1. BaSi₇P₁₀ (space group P1): r2SCAN Kurtz–Perry effective second-harmonic generation coefficient d_KP 83.6 pm/V, d_max for E(2ω) ∥ E(ω) 161 pm/V, Miller δ 0.114 pm/V
2. half-Heusler HfCoSb: r2SCAN Kurtz–Perry effective second-harmonic generation coefficient d_KP 26.5 pm/V, d_max for E(2ω) ∥ E(ω) 36.2 pm/V, optical refractive index 4.034, Miller δ 0.007 pm/V
3. KBi₂CuS₄ (space group Cmc2₁): r2SCAN Kurtz–Perry effective second-harmonic generation coefficient d_KP 50.7 pm/V, d_max for E(2ω) ∥ E(ω) 118 pm/V, Miller δ 0.072 pm/V
4. GeAsP (space group P2₁): r2SCAN Kurtz–Perry effective second-harmonic generation coefficient d_KP 40.8 pm/V, d_max for E(2ω) ∥ E(ω) 68.2 pm/V, Miller δ 0.030 pm/V
5. AgMg2AlSe4 (space group I-42m): r2SCAN Kurtz–Perry effective second-harmonic generation coefficient d_KP 4.20 pm/V, d_max for E(2ω) ∥ E(ω) 5.74 pm/V, Miller δ 0.063 pm/V
6. LiMgAlF6 (space group P321): r2SCAN Kurtz–Perry effective second-harmonic generation coefficient d_KP 0.01 pm/V, d_max for E(2ω) ∥ E(ω) 0.01 pm/V, Miller δ 0.011 pm/V
7. CaAlSiH (space group P3m1): r2SCAN Kurtz–Perry effective second-harmonic generation coefficient d_KP 142 pm/V, d_max for E(2ω) ∥ E(ω) 281 pm/V, Miller δ 0.103 pm/V
8. Cu2MgSiSe4 (space group Pmn21): r2SCAN Kurtz–Perry effective second-harmonic generation coefficient d_KP 6.90 pm/V, d_max for E(2ω) ∥ E(ω) 15.3 pm/V, Miller δ 0.031 pm/V
9. Ag₃Mg₂SbO₆ (space group P3₁12): r2SCAN Kurtz–Perry effective second-harmonic generation coefficient d_KP 0.00 pm/V, d_max for E(2ω) ∥ E(ω) 0.01 pm/V, Miller δ 0.000 pm/V
10. Sr₂InSbS₅ (space group Cmc2₁): r2SCAN Kurtz–Perry effective second-harmonic generation coefficient d_KP 4.83 pm/V, d_max for E(2ω) ∥ E(ω) 6.26 pm/V, Miller δ 0.026 pm/V
11. SrGeN₂ (space group I4̄2d): r2SCAN Kurtz–Perry effective second-harmonic generation coefficient d_KP 9.36 pm/V, d_max for E(2ω) ∥ E(ω) 12.8 pm/V, Miller δ 0.120 pm/V
12. Hf₃ZrO₈ (space group I4̄2m): r2SCAN Kurtz–Perry effective second-harmonic generation coefficient d_KP 0.41 pm/V, d_max for E(2ω) ∥ E(ω) 0.57 pm/V, Miller δ 0.007 pm/V
13. C₁₀H₁₀LiNO₃ (space group C2): r2SCAN Kurtz–Perry effective second-harmonic generation coefficient d_KP 2.68 pm/V, d_max for E(2ω) ∥ E(ω) 4.40 pm/V, Miller δ 0.389 pm/V
14. BaCaMgAsP (space group Cmc2₁): r2SCAN Kurtz–Perry effective second-harmonic generation coefficient d_KP 18.8 pm/V, d_max for E(2ω) ∥ E(ω) 42.1 pm/V, Miller δ 0.060 pm/V
15. BaCa₂SbAs (space group P4mm): r2SCAN Kurtz–Perry effective second-harmonic generation coefficient d_KP 21.1 pm/V, d_max for E(2ω) ∥ E(ω) 24.4 pm/V, Miller δ 0.149 pm/V
16. 33R-SiC (space group R3m): r2SCAN Kurtz–Perry effective second-harmonic generation coefficient d_KP 6.03 pm/V, d_max for E(2ω) ∥ E(ω) 10.2 pm/V, Miller δ 0.034 pm/V
17. okayamalite (Ca₂SiB₂O₇): r2SCAN Kurtz–Perry effective second-harmonic generation coefficient d_KP 0.19 pm/V, d_max for E(2ω) ∥ E(ω) 0.26 pm/V, Miller δ 0.024 pm/V
18. BaZnSnS₄ (space group Fdd2): r2SCAN Kurtz–Perry effective second-harmonic generation coefficient d_KP 7.42 pm/V, d_max for E(2ω) ∥ E(ω) 9.68 pm/V, Miller δ 0.123 pm/V
19. CaTiGe₂O₇ (space group C2): r2SCAN Kurtz–Perry effective second-harmonic generation coefficient d_KP 2.87 pm/V, d_max for E(2ω) ∥ E(ω) 4.94 pm/V, Miller δ 0.118 pm/V
20. SiP2O7 (space group P63/m): r2SCAN Kurtz–Perry effective second-harmonic generation coefficient d_KP 0.00 pm/V, d_max for E(2ω) ∥ E(ω) 0.00 pm/V
21. Nd₂Be₂SiO₇ (space group P4̄2₁m): r2SCAN Kurtz–Perry effective second-harmonic generation coefficient d_KP 0.46 pm/V, d_max for E(2ω) ∥ E(ω) 0.63 pm/V, Miller δ 0.030 pm/V
22. Mg₂SeS (space group P4̄m2): r2SCAN Kurtz–Perry effective second-harmonic generation coefficient d_KP 1.93 pm/V, d_max for E(2ω) ∥ E(ω) 2.64 pm/V, Miller δ 0.071 pm/V
23. KLiBeF₄ (space group P6₃): r2SCAN Kurtz–Perry effective second-harmonic generation coefficient d_KP 0.10 pm/V, d_max for E(2ω) ∥ E(ω) 0.17 pm/V, Miller δ 0.206 pm/V
24. lanthanum calcium borate (space group C2): r2SCAN Kurtz–Perry effective second-harmonic generation coefficient d_KP 0.83 pm/V, d_max for E(2ω) ∥ E(ω) 1.30 pm/V, Miller δ 0.110 pm/V